DFT results

r²SCAN run on ilmenite-type ZnTiO3 [R-3] finished: unit cell volume (hexagonal axes, 30 atoms) = 309.0 Å³
r2SCAN+D3(BJ) run on Pt3TiS8 [#164] finished: unit cell volume (Z = 1) = 227.4 Å³
PET-OMat-S (machine-learned potential) run on NiMnCuGeO6 [#146] (remark: not the ground state) finished: unit cell volume (hexagonal axes, 30 atoms) = 300.7 Å³
r2SCAN+rVV10 run on ZnNH2F [#19] finished: unit cell volume (Z = 4) = 186.2 Å³, volume per atom = 9.310 Å³
r2SCAN+rVV10 run on GdKSeS [#160] finished: unit cell volume (hexagonal axes) = 330.6 Å³, number of atoms in the cell = 12
r2SCAN+U run on Mo4Tl2O13 [#146] finished: unit cell volume (hexagonal axes, 114 atoms) = 1912 Å³
optB88-vdW run on ScAgAl [P-6m2] finished: unit cell volume (3 atoms) = 56.65 Å³, volume per atom = 18.88 Å³
HISS run on Ca2CoPt3 [R-3m] (remark: not the ground state) finished: unit cell volume (hexagonal axes, Z = 3) = 329.5 Å³
SevenNet-l3i5 (machine-learned potential) run on SrCaAu2As2 [Imm2] finished: unit cell volume (24 atoms) = 584.8 Å³
PET-OMat-S (machine-learned potential) run on Pd4VTa3 [#107] finished: unit cell volume (Z = 2) = 258.4 Å³
PW91 run on InSc2N3 [#164] finished: unit cell volume (6 atoms) = 72.59 Å³
r²SCAN run on FeY3Se [#11] finished: unit cell volume = 250.3 Å³, number of atoms in the cell = 10, volume per atom = 25.03 Å³
PBEsol run on Pb3Si [R3m] finished: unit cell volume (hexagonal axes, 12 atoms) = 424.3 Å³, volume per atom = 35.36 Å³
HSE06 run on CaSr3Ni [Fmm2] finished: unit cell volume (Z = 4) = 850.4 Å³
r²SCAN run on AgAc [#221] finished: unit cell volume (Z = 1) = 61.80 Å³, volume per atom = 30.90 Å³
r2SCAN+D4 run on NbSc6Te7I7 [#150] finished: unit cell volume = 1478 Å³, number of atoms in the cell = 42
PET-OMAD-S (machine-learned potential) run on ZrNbTi2Si4 [Pm] finished: unit cell volume (8 atoms) = 123.1 Å³, volume per atom = 15.39 Å³
r²SCAN run on CaAu4Sn12 [Im-3] finished: unit cell volume (34 atoms) = 891.1 Å³
HSE06 run on SnAl2LaSi [#63] finished: unit cell volume (Z = 4) = 441.6 Å³
r2SCAN+rVV10 run on GaSr6N5 [#193] finished: unit cell volume (24 atoms) = 494.9 Å³, volume per atom = 20.62 Å³
PBEsol run on ordered Al0.75Ga0.25P [#6] finished: unit cell volume = 163.1 Å³, number of atoms in the cell = 8
r²SCAN run on PuB6 [#123] finished: unit cell volume = 69.57 Å³, number of formula units Z = 1, volume per atom = 9.939 Å³
r²SCAN run on ScCuS2 [#156] finished: unit cell volume (4 atoms) = 72.40 Å³
r²SCAN run on Bi3Cu2Sb3O14 [R-3m] finished: unit cell volume (hexagonal axes, 66 atoms) = 838.2 Å³
PBEsol run on PtCo3Si4 [R3] finished: unit cell volume (hexagonal axes, Z = 3) = 275.3 Å³, volume per atom = 11.47 Å³
SevenNet-l3i5 (machine-learned potential) run on Rb5AgC2O6F2 [Pm] finished: unit cell volume = 315.5 Å³, number of atoms in the cell = 16
HSE06+D3(BJ) run on SnTe [#63] finished: unit cell volume (8 atoms) = 282.0 Å³
r²SCAN run on YK2F5 [#62] finished: unit cell volume = 509.8 Å³, number of formula units Z = 4
N12 run on PtTi2SiGe [#87] finished: unit cell volume = 593.5 Å³, number of atoms in the cell = 40
r2SCAN+rVV10 run on CdBaS2 [#62] finished: unit cell volume = 421.0 Å³, number of atoms in the cell = 16, volume per atom = 26.31 Å³
r2SCAN+U run on VOsO4 [#109] finished: unit cell volume = 248.4 Å³, number of atoms in the cell = 24
r2SCAN+rVV10 run on Bi4SnIn5 [#123] finished: unit cell volume (10 atoms) = 286.8 Å³